r2SCAN+rVV10 predicts that Ba2CuAu3Sb4 [P-4m2] has an absorption cross section per particle volume (C_abs/V) for a small sphere immersed in water, 400 to 700 nm of 15 μm²/μm³ and an absorption cross section per particle volume (C_abs/V) for a small sphere immersed in water, 700 to 1350 nm of 8.5 μm²/μm³.